DFT results

- Np6PuN12 (space group #148): r²SCAN volume of the unit cell (hexagonal axes, 57 atoms) 782.6 Å³
- Ag3Al2GaO6 (space group #12): GGA-PBEsol volume of the unit cell (24 atoms) 270.5 Å³, volume per atom 11.27 Å³
- NiAl2GeO6 (space group R3): r²SCAN unit-cell volume (hexagonal axes, Z = 3) 270.0 Å³
- RaMnF5 (space group #19): r2SCAN+U cell volume (Z = 4) 420.8 Å³
- MgSiO3 (space group #8): SevenNet-l3i5 (machine-learned potential) (remark: doubtful: it relaxed to a cell whose proportions differ from the given one's by over 8%) unit cell volume 211.7 Å³, number of atoms in the cell 20
- YZnSn (space group #194): GGA-PBEsol cell volume 130.3 Å³, number of formula units Z 2, volume per atom 21.72 Å³
- Si3As16 (space group I-42d): r²SCAN unit cell volume (Z = 4) 3828 Å³, volume per atom 50.37 Å³
- Sc6Ir2Ga (space group #71): r²SCAN cell volume (Z = 4) 743.0 Å³
- Rb2K2ZnP2 (space group R-3m): LDA conventional cell volume (hexagonal axes) 697.4 Å³, number of formula units Z 3
- FrPuSbO6 (space group Imma): r2SCAN+U cell volume V (36 atoms) 613.4 Å³, volume per atom 17.04 Å³
- TaNb5As2P4 (space group #44): SevenNet-l3i5 (machine-learned potential) conventional cell volume 402.6 Å³, number of formula units Z 2
- Co2PtAl3 (space group #164): r²SCAN cell volume (6 atoms) 75.66 Å³
- InAlB2P4 (space group P3m1): PET-MAD-S 1.6 (machine-learned potential) conventional cell volume 135.5 Å³, number of formula units Z 1
- LiCuHfSeS2 (space group Cmcm): r²SCAN volume of the conventional unit cell 455.3 Å³, number of formula units Z 4
- In2Ga9Sn (space group #123): r²SCAN conventional cell volume 243.2 Å³, number of atoms in the cell 12
- SnS (space group #11): HSE06+D3 cell volume (Z = 2) 90.96 Å³